Simulation summary

Q: What does r²SCAN with HSE06 band edges give for Cl on O's site in MgSO4·H2O (C2/c) (site 4e at 0 0.88 0.25)?
A: The (+1/-1) thermodynamic transition level above the valence band edge is 4.02 eV and the (+1/-1) thermodynamic transition level below the conduction band edge is 3.65 eV.

Task: estimate the hybrid DFT (HSE06) result for an O monovacancy in orthorhombic yttrium tantalum oxide (Y3TaO7) (C222_1) (8c site (0.18, 0.37, 0.54)).
Answer: (+2/0) thermodynamic transition level above the valence band edge 3.97 eV, (+2/0) thermodynamic transition level below the conduction band edge 1.18 eV, (0/-1) thermodynamic transition level above the valence band edge 3.99 eV, (0/-1) thermodynamic transition level below the conduction band edge 1.16 eV, (-1/-2) thermodynamic transition level above the valence band edge 4.52 eV and (-1/-2) thermodynamic transition level below the conduction band edge 0.62 eV

Q: What does DD-RSH-CAM give for a Cu interstitial defect in 2H-Si?
A: The (+1/0) thermodynamic transition level above the valence band edge is 0.67 eV and the (+1/0) thermodynamic transition level below the conduction band edge is 0.24 eV.
When Si (Fd-3m) is measured, the defect level below the conduction band is 0.15 eV (for Cu, donor, interstitial Cu).

Q: What does PBE0 give for C on Al's site next to Si on Al's site in α-Al2O3 (R-3c)?
A: The (+3/+2) thermodynamic transition level above the valence band edge is 0.46 eV, the (+2/+1) thermodynamic transition level above the valence band edge is 4.77 eV, the (+1/0) thermodynamic transition level above the valence band edge is 5.12 eV and the (0/-1) thermodynamic transition level above the valence band edge is 5.97 eV.

Task: estimate the hybrid DFT (HSE06) result for Nb on Ti's site next to a vacancy of Ti in anatase TiO2 (I41/amd) (remark: the host may rearrange around Nb_Ti–v_Ti(+1)).
Answer: (+1/-3) thermodynamic transition level above the valence band edge 1.79 eV and (+1/-3) thermodynamic transition level below the conduction band edge 1.85 eV

Q: What does PBE0 give for an Y-on-Ge substitution adjacent to a H interstitial defect in alpha-quartz GeO2 (remark: the host may rearrange around Y_Ge–H_i(-2); at or just beyond a band edge in HSE06)?
A: The (0/-2) thermodynamic transition level above the valence band edge is 5.85 eV and the (0/-2) thermodynamic transition level below the conduction band edge is 0.36 eV.

Task: estimate the r²SCAN with HSE06 band edges result for an Er antisite on the Sn site in hexagonal erbium copper tin sulfide (Er3CuSnS7) (P6_3) (remark: further charges may be stable; 4f levels left out).
Answer: (0/-1) thermodynamic transition level above the valence band edge 0.42 eV and (0/-1) thermodynamic transition level below the conduction band edge 2.06 eV

Task: estimate the r²SCAN with HSE06 band edges result for a Zn interstitial defect in t-ZrO2 (remark: further charges may be stable).
Answer: (+2/0) thermodynamic transition level above the valence band edge 4.93 eV and (+2/0) thermodynamic transition level below the conduction band edge 0.78 eV

Q: What does r²SCAN with HSE06 band edges give for a La-on-Ti substitution in cubic TiSrO3 (remark: The perfect crystal gains by a distortion that a defect or a carrier set off in another calculation, so it is probably unstable at 0 K, and these numbers are for the undistorted form)?
A: The (+1/-1) thermodynamic transition level above the valence band edge is 0.92 eV and the (+1/-1) thermodynamic transition level below the conduction band edge is 2.41 eV.

Task: estimate the r²SCAN+rVV10 with HSE06 band edges result for P on In's site in zinc-blende InAs (F-43m) (remark: further charges may be stable).
Answer: (+2/+1) thermodynamic transition level above the valence band edge 0.37 eV and (+2/+1) thermodynamic transition level below the conduction band edge 0.06 eV

Q: What does hybrid DFT (HSE06) give for a K-on-Ba substitution in monoclinic MgSrBaSi2O7 (P2_1) (remark: further charges may be stable)?
A: The (0/-1) thermodynamic transition level above the valence band edge is 0.64 eV and the (0/-1) thermodynamic transition level below the conduction band edge is 5.66 eV.

Task: estimate the hybrid DFT (HSE06) result for an O self-interstitial in H-LaBO3 (P2_1/m).
Answer: (+1/0) thermodynamic transition level above the valence band edge 0.47 eV, (+1/0) thermodynamic transition level below the conduction band edge 5.78 eV, (0/-2) thermodynamic transition level above the valence band edge 1.97 eV and (0/-2) thermodynamic transition level below the conduction band edge 4.28 eV

Q: What does hybrid DFT (HSE06) give for Al on Cu's site in 2H-CuAlO2 (P63/mmc)?
A: The (+2/+1) thermodynamic transition level above the valence band edge is 0.93 eV, the (+2/+1) thermodynamic transition level below the conduction band edge is 2.57 eV, the (+1/0) thermodynamic transition level above the valence band edge is 1.70 eV, the (+1/0) thermodynamic transition level below the conduction band edge is 1.79 eV, the (0/-1) thermodynamic transition level above the valence band edge is 3.01 eV and the (0/-1) thermodynamic transition level below the conduction band edge is 0.49 eV.

Q: What does DD-RSH-CAM give for a F monovacancy in monoclinic YOF (P2_1/c) (remark: further charges may be stable)?
A: The (+1/0) thermodynamic transition level above the valence band edge is 5.76 eV, the (+1/0) thermodynamic transition level below the conduction band edge is 2.85 eV, the (0/-1) thermodynamic transition level above the valence band edge is 6.80 eV and the (0/-1) thermodynamic transition level below the conduction band edge is 1.81 eV.

Task: estimate the r²SCAN with HSE06 band edges result for a N-on-O substitution in monoclinic CaGeSiO5 (C2/c) (8f lattice site located at 0.19, 0.43, 0.91) (remark: further charges may be stable).
Answer: (0/-1) thermodynamic transition level above the valence band edge 2.38 eV and (0/-1) thermodynamic transition level below the conduction band edge 3.34 eV

Q: What does DD-RSH-CAM give for an Ag antisite on the In site in chalcopyrite InAgS2 (I-42d)?
A: The (+1/-1) thermodynamic transition level above the valence band edge is 0.83 eV, the (+1/-1) thermodynamic transition level below the conduction band edge is 1.23 eV, the (-1/-2) thermodynamic transition level above the valence band edge is 1.26 eV and the (-1/-2) thermodynamic transition level below the conduction band edge is 0.80 eV.

Q: What does r²SCAN+rVV10 with HSE06 band edges give for a Rb monovacancy in orthorhombic cesium rubidium indium phosphide (Cs2RbInP2) (Ibam)?
A: The (0/-1) thermodynamic transition level above the valence band edge is 0.51 eV and the (0/-1) thermodynamic transition level below the conduction band edge is 1.05 eV.

Task: estimate the r²SCAN with HSE06 band edges result for an O self-interstitial in collinsite (Ca2Mg(PO4)2·2H2O).
Answer: (+1/0) thermodynamic transition level above the valence band edge 0.89 eV, (+1/0) thermodynamic transition level below the conduction band edge 6.58 eV, (0/-2) thermodynamic transition level above the valence band edge 3.45 eV and (0/-2) thermodynamic transition level below the conduction band edge 4.02 eV

Q: What does hybrid DFT (HSE06) give for a F antisite on the O site in orthorhombic KF·2H2O (Pmc2_1) (on the 2b lattice site at 0.5, 0.21, 0.6)?
A: The (+1/-1) thermodynamic transition level above the valence band edge is 4.61 eV and the (+1/-1) thermodynamic transition level below the conduction band edge is 2.66 eV.

Q: What does hybrid DFT (HSE06) give for a H interstitial defect in triclinic potassium sodium molybdenum oxide (K5Na3Mo4O16) (P1)?
A: The (+1/0) thermodynamic transition level above the valence band edge is 4.43 eV, the (+1/0) thermodynamic transition level below the conduction band edge is 1.45 eV, the (0/-1) thermodynamic transition level above the valence band edge is 4.62 eV and the (0/-1) thermodynamic transition level below the conduction band edge is 1.26 eV.

Task: estimate the r²SCAN+rVV10 with HSE06 band edges result for a Te monovacancy in orthorhombic barium yttrium telluride (BaY2Te4) (Pnma) (4c site (0.37, 0.25, 0.53)) (remark: further charges may be stable).
Answer: (+2/+1) thermodynamic transition level above the valence band edge 1.30 eV, (+2/+1) thermodynamic transition level below the conduction band edge 0.11 eV, (+1/0) thermodynamic transition level above the valence band edge 1.38 eV and (+1/0) thermodynamic transition level below the conduction band edge 0.03 eV

Task: estimate the hybrid DFT (HSE06) result for an O antisite on the F site in orthorhombic MoRb2O2F4 (Ama2) (on the 4b lattice site at 0.25, 0.02, 0.46) (remark: further charges may be stable).
Answer: (0/-1) thermodynamic transition level above the valence band edge 2.30 eV and (0/-1) thermodynamic transition level below the conduction band edge 2.82 eV

Task: estimate the r²SCAN with HSE06 band edges result for a Bi monovacancy in orthorhombic Ta2Bi2SrO9 (Cmc2_1) (remark: further charges may be stable).
Answer: (+2/+1) thermodynamic transition level above the valence band edge 1.13 eV, (+2/+1) thermodynamic transition level below the conduction band edge 2.62 eV, (+1/-3) thermodynamic transition level above the valence band edge 1.39 eV and (+1/-3) thermodynamic transition level below the conduction band edge 2.36 eV

Task: estimate the hybrid DFT (HSE06) result for a C-on-O substitution in orthorhombic ZnSe2O5 (Pbcn) (4c site (0, 0.43, 0.25)) (remark: further charges may be stable).
Answer: (+4/+3) thermodynamic transition level above the valence band edge 0.88 eV, (+4/+3) thermodynamic transition level below the conduction band edge 3.53 eV, (+3/+2) thermodynamic transition level above the valence band edge 1.05 eV, (+3/+2) thermodynamic transition level below the conduction band edge 3.36 eV, (+2/+1) thermodynamic transition level above the valence band edge 1.37 eV and (+2/+1) thermodynamic transition level below the conduction band edge 3.03 eV

Task: estimate the hybrid DFT (HSE06) result for a S self-interstitial in tetragonal barium platinum sulfide (BaPt2S3) (P4_12_12).
Answer: (+1/0) thermodynamic transition level above the valence band edge 0.06 eV and (+1/0) thermodynamic transition level below the conduction band edge 2.02 eV

Task: estimate the DD-RSH-CAM result for an O self-interstitial in orthorhombic Mg3B2O6 (Pnnm) (remark: further charges may be stable).
Answer: (+1/0) thermodynamic transition level above the valence band edge 2.45 eV, (+1/0) thermodynamic transition level below the conduction band edge 7.25 eV, (0/-2) thermodynamic transition level above the valence band edge 5.08 eV and (0/-2) thermodynamic transition level below the conduction band edge 4.62 eV

Task: estimate the r²SCAN with HSE06 band edges result for a N self-interstitial in orthorhombic BeGeN2 (Pna2_1).
Answer: (-1/-3) thermodynamic transition level above the valence band edge 4.79 eV and (-1/-3) thermodynamic transition level below the conduction band edge 0.23 eV

Task: estimate the hybrid DFT (HSE06) result for a Tb-on-Na substitution in NASICON-type NaSn2P3O12 (R-3c) (remark: further charges may be stable; 4f levels left out).
Answer: (+2/0) thermodynamic transition level above the valence band edge 3.11 eV and (+2/0) thermodynamic transition level below the conduction band edge 2.25 eV

Task: estimate the r²SCAN+rVV10 with HSE06 band edges result for a Zr-on-Nd substitution in monoclinic sodium neodymium scandium telluride (Na3NdSc2Te6) (C2/m) (remark: 4f levels left out).
Answer: (+1/0) thermodynamic transition level above the valence band edge 1.01 eV, (+1/0) thermodynamic transition level below the conduction band edge 0.50 eV, (0/-1) thermodynamic transition level above the valence band edge 1.39 eV and (0/-1) thermodynamic transition level below the conduction band edge 0.13 eV

Q: What does hybrid DFT (HSE06) give for a Dy-on-Cu substitution in orthorhombic ScCuBaTe2Se (Cmcm) (remark: further charges may be stable; 4f levels left out)?
A: The (+2/+1) thermodynamic transition level above the valence band edge is 0.94 eV, the (+2/+1) thermodynamic transition level below the conduction band edge is 0.07 eV, the (+1/0) thermodynamic transition level above the valence band edge is 1.00 eV and the (+1/0) thermodynamic transition level below the conduction band edge is 0.02 eV.

Q: What does hybrid DFT (HSE06) give for a Sn-on-Bi substitution in tetragonal scheelite VBiO4?
A: The (+1/-1) thermodynamic transition level above the valence band edge is 2.06 eV and the (+1/-1) thermodynamic transition level below the conduction band edge is 1.22 eV.

Task: estimate the r²SCAN+rVV10 with HSE06 band edges result for an Ag antisite on the Sn site in orthorhombic SnAg2Te2Se (Cmc2_1) (remark: further charges may be stable).
Answer: (-1/-2) thermodynamic transition level above the valence band edge 0.43 eV and (-1/-2) thermodynamic transition level below the conduction band edge 0.10 eV